Calculations on InGa3PAs3 (No. 6) (uniaxial strain ∥ [010]: -0.75%) with GGA-PBEsol yield a distance from indium to the furthest atom in its first coordination sphere of 2.583 Å and an average transverse strain of 0.180 %. Calculations on Au4CuIn2Sn (No. 25) (at p = 8 GPa) with r²SCAN yield a distance from indium to the furthest atom in its first coordination sphere of 3.628 Å and a (V − V0)/V0 of -7.592 %.